First-principles data

formula  symmetry  system  theory  result
Ta5TiC3  C2/m  -  r²SCAN+DMFT at 600 K with a fixed double counting, paramagnetic  band gap of the paramagnetic state from DMFT 0.0 eV; m*/m_band (DMFT) 1.03; largest DMFT instantaneous local moment m_inst along the spin quantisation axis 1.54 Bohr magnetons; largest long-lived local moment along one axis in paramagnetic DMFT 0.08 Bohr magnetons
PbPd9  Cmmm  u: 4.5, double counting: fixed, bands: pbesol, kelvin: 600  PBEsol+DMFT at 600 K with U = 4.5 eV and a fixed double counting, paramagnetic  band gap of the paramagnetic state from DMFT 0.0 eV; m*/m_band (DMFT) 1.20; DMFT Sommerfeld coefficient per mole of formula units 33.9 mJ/(mol K²); largest long-lived local moment along one axis in paramagnetic DMFT 0.10 Bohr magnetons; largest DMFT instantaneous local moment m_inst along the spin quantisation axis 0.73 Bohr magnetons
κ-Fe3AlC  Pm-3m  double counting: fixed, bands: r2scan, kelvin: 600  r²SCAN+DMFT at 600 K with a fixed double counting, paramagnetic  band gap of the paramagnetic state from DMFT 0.0 eV; largest long-lived local moment along one axis in paramagnetic DMFT 0.41 Bohr magnetons
Mn3Mo3B8  Pmm2  -  r²SCAN+DMFT at 600 K with a fixed double counting, paramagnetic  band gap of the paramagnetic state from DMFT 0.0 eV; largest DMFT instantaneous local moment m_inst along the spin quantisation axis 2.41 Bohr magnetons; largest long-lived local moment along one axis in paramagnetic DMFT 1.65 Bohr magnetons
Al3Pd4Mn  R-3m  -  r²SCAN+DMFT at 600 K with a fixed double counting, paramagnetic  band gap of the paramagnetic state from DMFT 0.0 eV; largest DMFT instantaneous local moment m_inst along the spin quantisation axis 3.98 Bohr magnetons; largest long-lived local moment along one axis in paramagnetic DMFT 3.89 Bohr magnetons
Al6FeSi2  P-62m  -  r²SCAN+DMFT at 600 K with a fixed double counting, paramagnetic  band gap of the paramagnetic state from DMFT 0.0 eV; m*/m_band (DMFT) 1.18; DMFT Sommerfeld coefficient per mole of formula units 7.4 mJ/(mol K²); largest DMFT instantaneous local moment m_inst along the spin quantisation axis 1.59 Bohr magnetons; largest long-lived local moment along one axis in paramagnetic DMFT 0.24 Bohr magnetons
Cr2Ta2C3  R-3m  double counting: fixed, bands: r2scan, kelvin: 600  r²SCAN+DMFT at 600 K with a fixed double counting, paramagnetic  band gap of the paramagnetic state from DMFT 0.0 eV; largest long-lived local moment along one axis in paramagnetic DMFT 0.60 Bohr magnetons; largest DMFT instantaneous local moment m_inst along the spin quantisation axis 2.11 Bohr magnetons
TiCo7  Fm-3m  double counting: fixed, bands: pbesol, kelvin: 600  PBEsol+DMFT at 600 K with a fixed double counting, paramagnetic  band gap of the paramagnetic state from DMFT 0.0 eV; m*/m_band (DMFT) 1.90; DMFT Sommerfeld coefficient per mole of formula units 56.2 mJ/(mol K²); largest long-lived local moment along one axis in paramagnetic DMFT 0.60 Bohr magnetons; largest DMFT instantaneous local moment m_inst along the spin quantisation axis 1.62 Bohr magnetons
YNiO3  Pnma  j: 0.5, double counting: following, bands: r2scan, kelvin: 600  r²SCAN+DMFT at 600 K with J = 0.5 eV, paramagnetic  band gap of the paramagnetic state from DMFT 0.0 eV; largest long-lived local moment along one axis in paramagnetic DMFT 0.44 Bohr magnetons; largest DMFT instantaneous local moment m_inst along the spin quantisation axis 1.25 Bohr magnetons
TcOsTe4  P2_1/c  u: 4.2, j: 0.1, double counting: fixed, kelvin: 600  PBEsol+DMFT at 600 K with U = 4.2 eV, J = 0.1 eV and a fixed double counting, paramagnetic  band gap of the paramagnetic state from DMFT 0.0 eV; m*/m_band (DMFT) 1.40; DMFT Sommerfeld coefficient per mole of formula units 29.7 mJ/(mol K²); largest long-lived local moment along one axis in paramagnetic DMFT 0.50 Bohr magnetons; largest DMFT instantaneous local moment m_inst along the spin quantisation axis 1.60 Bohr magnetons
Hf6Co16Si7  Fm-3m  -  PBEsol+DMFT at 600 K with a fixed double counting, paramagnetic  band gap of the paramagnetic state from DMFT 0.0 eV; m*/m_band (DMFT) 1.41; DMFT Sommerfeld coefficient per mole of formula units 106.1 mJ/(mol K²); largest DMFT instantaneous local moment m_inst along the spin quantisation axis 1.41 Bohr magnetons; largest long-lived local moment along one axis in paramagnetic DMFT 0.25 Bohr magnetons
Sn4FeY2  Amm2  double counting: fixed, bands: r2scan, kelvin: 600  r²SCAN+DMFT at 600 K with a fixed double counting, paramagnetic  band gap of the paramagnetic state from DMFT 0.0 eV; largest long-lived local moment along one axis in paramagnetic DMFT 0.95 Bohr magnetons; largest DMFT instantaneous local moment m_inst along the spin quantisation axis 1.94 Bohr magnetons